Computed values

[r²SCAN] Sc5O5N in Cm: cell volume V = 258.1 Å³, number of formula units Z = 2, volume per atom = 11.73 Å³
[HSE] AgLaSn in P63/mmc: cell volume V = 162.8 Å³, number of formula units Z = 2
[RPBE] scacchite (MnCl2): cell volume V (hexagonal axes) = 268.0 Å³, number of atoms in the cell = 9
[HSE06+D3] CClN in I4mm: cell volume V (Z = 2) = 148.1 Å³, volume per atom = 24.69 Å³